Calculations on ThZrNi2InBi in Fdd2 with r2SCAN yield a unit cell volume of 1052 Å³, a number of formula units Z of 8 and a volume per atom of 21.92 Å³.
With r2SCAN, we obtain for CsRb2CdF5 in Immm a unit cell volume of 377.1 Å³ and a number of formula units Z of 2.